{"formula": "Zn2VO3(PO4)", "sg": "Cm, #8", "xc": "DFT-r2SCAN", "remark": "without LO-TO splitting", "highest-frequency Γ mode without LO–TO splitting [cm-1]": 1061}
{"formula": "Ni2PdZn3", "sg": "P4/mmm, #123", "xc": "DFT-PBEsol", "remark": "without LO-TO splitting", "highest-frequency Γ mode without LO–TO splitting [cm-1]": 242}
{"formula": "In3N2P", "sg": "P3m1", "xc": "DFT-r2SCAN", "remark": "without LO-TO splitting", "highest-frequency Γ mode without LO–TO splitting [cm-1]": 549}
{"formula": "CrSO4·3H2O", "sg": "Cc, #9", "xc": "r2SCAN+U", "remark": "without LO-TO splitting", "highest-frequency Γ mode without LO–TO splitting [cm-1]": 3590}
{"formula": "Hg2SnGeP4", "sg": "I-4", "case": "on the lattice of Hg2SnGeAs4", "xc": "DFT-r2SCAN", "remark": "without LO-TO splitting", "highest-frequency Γ mode without LO–TO splitting [cm-1]": 304}
{"formula": "CaHfO3", "sg": "Imma, #74", "xc": "DFT-r2SCAN", "remark": "without LO-TO splitting", "highest-frequency Γ mode without LO–TO splitting [cm-1]": 814}
{"formula": "fluorite-type NiSi2", "case": "+6.75% shear strain between [110] and [001]", "xc": "HISS", "remark": "without LO-TO splitting", "highest-frequency Γ mode without LO–TO splitting [cm-1]": 373}
{"formula": "Ga2AlN2Sb", "sg": "Cm, #8", "xc": "DFT-r2SCAN", "remark": "without LO-TO splitting", "highest-frequency Γ mode without LO–TO splitting [cm-1]": 724}
{"formula": "Hf4RhPd", "sg": "Cmmm, #65", "xc": "PET-OMat-S (machine-learned potential)", "remark": "without LO-TO splitting", "highest-frequency Γ mode without LO–TO splitting [cm-1]": 173}
{"formula": "ZrMoS2Te2", "sg": "P-6m2, #187", "xc": "r2SCAN+rVV10", "remark": "without LO-TO splitting", "highest-frequency Γ mode without LO–TO splitting [cm-1]": 364}
{"formula": "RbY2TlS4", "sg": "P-6m2", "xc": "DFT-HSE06", "remark": "without LO-TO splitting", "highest-frequency Γ mode without LO–TO splitting [cm-1]": 313}
{"formula": "filled skutterudite SrFe4Sb12", "xc": "DFT-r2SCAN", "remark": "without LO-TO splitting", "highest-frequency Γ mode without LO–TO splitting [cm-1]": 258}
{"formula": "CaCuMnGe2", "sg": "I-4m2, #119", "xc": "DFT-r2SCAN", "remark": "without LO-TO splitting", "highest-frequency Γ mode without LO–TO splitting [cm-1]": 246}
{"formula": "CsAuF4", "sg": "Immm, #71", "xc": "DFT-r2SCAN", "remark": "without LO-TO splitting", "highest-frequency Γ mode without LO–TO splitting [cm-1]": 586}
{"formula": "ScPtNiZn", "sg": "I-4m2, #119", "xc": "DFT-PBEsol", "remark": "without LO-TO splitting", "highest-frequency Γ mode without LO–TO splitting [cm-1]": 284}
{"formula": "Cu4PtAl5", "sg": "P4/mmm, #123", "xc": "DFT-PBEsol", "remark": "without LO-TO splitting", "highest-frequency Γ mode without LO–TO splitting [cm-1]": 374}